{"compound": "PdAg2Zn5", "space_group": "I4/mmm", "method": "r2SCAN meta-GGA", "unscreened intraband plasma energy [eV]": 8.16, "smallest principal value of unscreened ħω_p [eV]": 7.43, "lowest plasmon frequency [eV]": 10.93, "LSPR quality factor −ε′/ε″ (λ = 633 nm)": 0.96, "solar energy absorption of an opaque layer [%]": 22, "visible light transmission (VLT) through a 10 nm film [%]": 31}
{"compound": "NbWSeS₃", "space_group": "Pm", "method": "r2SCAN+rVV10", "unscreened intraband plasma energy [eV]": 2.10, "smallest principal value of unscreened ħω_p [eV]": 0.39, "lowest plasmon frequency [eV]": 0.97, "threshold photon energy ħω_ib for interband absorption [eV]": 0.36, "energy width of the transparent range above the plasmon [eV]": 0.00, "solar energy absorption of an opaque layer [%]": 68}
{"compound": "intermetallic HfRu₂Zn", "space_group": "P4/mmm", "method": "r2SCAN meta-GGA", "unscreened intraband plasma energy [eV]": 5.68, "smallest principal value of unscreened ħω_p [eV]": 5.36, "lowest plasmon frequency [eV]": 13.38, "solar energy absorption of an opaque layer [%]": 43, "visible light transmission (VLT) through a 10 nm film [%]": 29, "energy width ΔE of the hyperbolic window [eV]": 0.00}
{"compound": "lanthanum aluminum oxide (La₉Al₃O₂)", "space_group": "P3̄m1", "method": "r2SCAN meta-GGA", "unscreened intraband plasma energy [eV]": 2.90, "smallest principal value of unscreened ħω_p [eV]": 2.78, "lowest plasmon frequency [eV]": 9.42, "LSPR quality factor −ε′/ε″ (λ = 633 nm)": 0.46, "solar energy absorption of an opaque layer [%]": 40, "visible light transmission (VLT) through a 10 nm film [%]": 25}
{"compound": "barium silver antimonide (BaAg₃Sb₂)", "space_group": "P3̄m1", "method": "r2SCAN+rVV10", "unscreened intraband plasma energy [eV]": 3.37, "smallest principal value of unscreened ħω_p [eV]": 2.90, "lowest plasmon frequency [eV]": 11.31, "solar energy absorption of an opaque layer [%]": 57, "visible light transmission (VLT) through a 10 nm film [%]": 37, "energy width ΔE of the hyperbolic window [eV]": 0.09}
{"compound": "Sc2SbTe", "space_group": "R-3m", "method": "r2SCAN+rVV10", "unscreened intraband plasma energy [eV]": 4.14, "smallest principal value of unscreened ħω_p [eV]": 3.89, "lowest plasmon frequency [eV]": 16.20, "solar energy absorption of an opaque layer [%]": 60, "visible light transmission (VLT) through a 10 nm film [%]": 42, "energy width ΔE of the hyperbolic window [eV]": 0.00}
{"compound": "intermetallic Zr₃AuIn₂", "space_group": "P4/mmm", "method": "r2SCAN meta-GGA", "unscreened intraband plasma energy [eV]": 4.30, "smallest principal value of unscreened ħω_p [eV]": 3.62, "lowest plasmon frequency [eV]": 14.00, "solar energy absorption of an opaque layer [%]": 44, "visible light transmission (VLT) through a 10 nm film [%]": 31, "energy width ΔE of the hyperbolic window [eV]": 0.00}
{"compound": "Pt2TlSn", "space_group": "Pmmn", "method": "r2SCAN meta-GGA", "unscreened intraband plasma energy [eV]": 6.36, "smallest principal value of unscreened ħω_p [eV]": 4.93, "lowest plasmon frequency [eV]": 11.69, "LSPR quality factor −ε′/ε″ (λ = 633 nm)": 0.37, "solar energy absorption of an opaque layer [%]": 34, "visible light transmission (VLT) through a 10 nm film [%]": 30}
{"compound": "rubidium copper telluride (Rb₂CuTe₂)", "space_group": "C2/m", "method": "r2SCAN+rVV10", "unscreened intraband plasma energy [eV]": 2.09, "smallest principal value of unscreened ħω_p [eV]": 0.19, "lowest plasmon frequency [eV]": 1.76, "energy width of the transparent range above the plasmon [eV]": 1.43, "solar energy absorption of an opaque layer [%]": 67, "visible light transmission (VLT) through a 10 nm film [%]": 96}
{"compound": "intermetallic Sc₄CoRhCu₂", "space_group": "R3̄m", "method": "r2SCAN meta-GGA", "unscreened intraband plasma energy [eV]": 4.52, "smallest principal value of unscreened ħω_p [eV]": 4.32, "lowest plasmon frequency [eV]": 13.20, "LSPR quality factor −ε′/ε″ (λ = 633 nm)": 0.24, "solar energy absorption of an opaque layer [%]": 42, "visible light transmission (VLT) through a 10 nm film [%]": 38}
{"compound": "Ba2GaBiP", "space_group": "P21/m", "method": "r2SCAN+rVV10", "unscreened intraband plasma energy [eV]": 2.52, "smallest principal value of unscreened ħω_p [eV]": 0.75, "lowest plasmon frequency [eV]": 10.71, "solar energy absorption of an opaque layer [%]": 65, "visible light transmission (VLT) through a 10 nm film [%]": 49, "energy width ΔE of the hyperbolic window [eV]": 0.47}
{"compound": "intermetallic ScTiNi", "space_group": "Pnma", "method": "r2SCAN meta-GGA", "unscreened intraband plasma energy [eV]": 2.32, "smallest principal value of unscreened ħω_p [eV]": 1.98, "lowest plasmon frequency [eV]": 13.57, "solar energy absorption of an opaque layer [%]": 47, "visible light transmission (VLT) through a 10 nm film [%]": 26, "energy width ΔE of the hyperbolic window [eV]": 0.00}
{"compound": "intermetallic NpRh₃", "space_group": "Pm3̄m", "method": "r2SCAN meta-GGA", "unscreened intraband plasma energy [eV]": 4.99, "lowest plasmon frequency [eV]": 11.26, "LSPR quality factor −ε′/ε″ (λ = 633 nm)": 0.34, "solar energy absorption of an opaque layer [%]": 38, "visible light transmission (VLT) through a 10 nm film [%]": 23, "average interband ε₂ between 800 and 2500 nm": 43}
{"compound": "GeNbS₃", "space_group": "Pnma", "method": "r2SCAN+rVV10", "unscreened intraband plasma energy [eV]": 2.00, "smallest principal value of unscreened ħω_p [eV]": 0.66, "lowest plasmon frequency [eV]": 1.75, "energy width of the transparent range above the plasmon [eV]": 0.00, "solar energy absorption of an opaque layer [%]": 65, "visible light transmission (VLT) through a 10 nm film [%]": 53}
{"compound": "La8Mg", "space_group": "I4/mmm", "method": "r2SCAN meta-GGA", "unscreened intraband plasma energy [eV]": 3.21, "smallest principal value of unscreened ħω_p [eV]": 2.97, "lowest plasmon frequency [eV]": 9.43, "LSPR quality factor −ε′/ε″ (λ = 633 nm)": 0.84, "solar energy absorption of an opaque layer [%]": 26, "visible light transmission (VLT) through a 10 nm film [%]": 21}
{"compound": "intermetallic Mg₃TaRh₄", "space_group": "R3̄m", "method": "r2SCAN meta-GGA", "unscreened intraband plasma energy [eV]": 3.97, "smallest principal value of unscreened ħω_p [eV]": 3.57, "lowest plasmon frequency [eV]": 16.03, "LSPR quality factor −ε′/ε″ (λ = 633 nm)": 0.06, "solar energy absorption of an opaque layer [%]": 42, "visible light transmission (VLT) through a 10 nm film [%]": 25}
{"compound": "intermetallic TaNb₁₂Sn₃", "space_group": "Pmmm", "method": "r2SCAN meta-GGA", "unscreened intraband plasma energy [eV]": 2.62, "smallest principal value of unscreened ħω_p [eV]": 2.42, "lowest plasmon frequency [eV]": 19.84, "LSPR quality factor −ε′/ε″ (λ = 633 nm)": 0.12, "solar energy absorption of an opaque layer [%]": 37, "visible light transmission (VLT) through a 10 nm film [%]": 18}
{"compound": "intermetallic Er₃Os", "space_group": "Pnma", "method": "r2SCAN meta-GGA", "unscreened intraband plasma energy [eV]": 2.10, "lowest plasmon frequency [eV]": 13.62, "solar energy absorption of an opaque layer [%]": 45, "visible light transmission (VLT) through a 10 nm film [%]": 23, "energy width ΔE of the hyperbolic window [eV]": 0.00, "average interband ε₂ between 800 and 2500 nm": 37}
{"compound": "rhodium tin hydride (Rh₃SnH)", "space_group": "Pm3̄m", "method": "r2SCAN meta-GGA", "unscreened intraband plasma energy [eV]": 4.08, "lowest plasmon frequency [eV]": 14.38, "solar energy absorption of an opaque layer [%]": 40, "visible light transmission (VLT) through a 10 nm film [%]": 12, "average interband ε₂ between 800 and 2500 nm": 31}
{"compound": "Y₄GaTeSe₂", "space_group": "P2/m", "method": "r2SCAN+rVV10", "unscreened intraband plasma energy [eV]": 3.51, "smallest principal value of unscreened ħω_p [eV]": 3.07, "lowest plasmon frequency [eV]": 15.96, "solar energy absorption of an opaque layer [%]": 57, "visible light transmission (VLT) through a 10 nm film [%]": 49, "energy width ΔE of the hyperbolic window [eV]": 0.00}
{"compound": "intermetallic Ba₃Pd₃Zn", "space_group": "Cmcm", "method": "r2SCAN meta-GGA", "unscreened intraband plasma energy [eV]": 2.34, "smallest principal value of unscreened ħω_p [eV]": 2.12, "lowest plasmon frequency [eV]": 6.83, "LSPR quality factor −ε′/ε″ (λ = 633 nm)": 0.06, "solar energy absorption of an opaque layer [%]": 48, "visible light transmission (VLT) through a 10 nm film [%]": 38}
{"compound": "Nb3V8Pt", "space_group": "R3m", "method": "r2SCAN meta-GGA", "unscreened intraband plasma energy [eV]": 3.04, "smallest principal value of unscreened ħω_p [eV]": 2.79, "lowest plasmon frequency [eV]": 11.01, "LSPR quality factor −ε′/ε″ (λ = 633 nm)": 0.03, "solar energy absorption of an opaque layer [%]": 37, "visible light transmission (VLT) through a 10 nm film [%]": 14}
{"compound": "Sr2Pt3AgSb4", "space_group": "P-4m2", "method": "r2SCAN meta-GGA", "unscreened intraband plasma energy [eV]": 4.05, "smallest principal value of unscreened ħω_p [eV]": 3.24, "lowest plasmon frequency [eV]": 13.50, "LSPR quality factor −ε′/ε″ (λ = 633 nm)": 0.39, "solar energy absorption of an opaque layer [%]": 44, "visible light transmission (VLT) through a 10 nm film [%]": 47}
{"compound": "UPSe", "space_group": "P4/nmm", "method": "r2SCAN meta-GGA", "unscreened intraband plasma energy [eV]": 3.71, "smallest principal value of unscreened ħω_p [eV]": 0.41, "lowest plasmon frequency [eV]": 17.96, "solar energy absorption of an opaque layer [%]": 55, "visible light transmission (VLT) through a 10 nm film [%]": 57, "energy width ΔE of the hyperbolic window [eV]": 0.04}